First-principles data

Sr2Ti3O8 (Cmm2) / HSEsol / volume of the unit cell 297.2 Å³ / number of formula units Z 2
orthorhombic MoN2W (Pmm2, #25) / PET-OMAD-S (machine-learned potential) / volume of the unit cell 39.98 Å³ / number of formula units Z 1
orthorhombic Li2Ni31O32 (Cmmm, #65) / r2SCAN+U / volume of the unit cell (130 atoms) 1182 Å³ / volume per atom 9.090 Å³
rhombohedral P3Sn (R-3m, #166) / r²SCAN / volume of the unit cell (hexagonal axes) 510.2 Å³ / number of formula units Z 6 / volume per atom 21.26 Å³
HIrS2 (P3m1) / GGA-PBEsol / volume of the unit cell (Z = 1) 60.00 Å³
cubic EuN2Zr (Fd-3m, #227) / r²SCAN / volume of the unit cell (Z = 16) 889.6 Å³ / volume per atom 13.90 Å³
Hf5TiC2N4 (P-3m1) / MACE-MPA-0 (machine-learned potential) / volume of the unit cell 139.3 Å³ / number of formula units Z 1
BaCuO2 (P4/nmm) / DFT-LDA (remark: doubtful) / volume of the unit cell (8 atoms) 111.8 Å³
monoclinic Ga6InN2P2Sb3 (Cm, #8) / r²SCAN / volume of the unit cell 587.8 Å³ / number of atoms in the cell 28
orthorhombic Li2O3Ti (Cmmm, #65) / r²SCAN / volume of the unit cell 110.2 Å³ / number of atoms in the cell 12
ZnTa2O6 (P42/mnm) / MACE-MPA-0 (machine-learned potential) / volume of the unit cell (18 atoms) 214.0 Å³ / volume per atom 11.89 Å³
trigonal Br6CaCeK (P-31c, #163) / r2SCAN+U / volume of the unit cell (18 atoms) 689.8 Å³